First-principles data

compound	space group	method	result
tetragonal Sc$_{2}$TiPtN	#123	r²SCAN	unscreened Drude plasma energy 3.50 eV; lowest bare plasma energy over all polarisations 1.89 eV; lowest plasmon energy 12.87 eV; percentage of solar radiation absorbed by an opaque slab 50 %; visible light transmittance of a 10 nm film 31 %; width of the hyperbolic region 0.00 eV
orthorhombic CH$_{3}$CsN$_{2}$O	#19	r2SCAN+rVV10	c-axis hole mass m$_{h}$,c 5.5 m0; hole effective mass along [100] 7.0 m0; hole effective mass along [010] 11 m0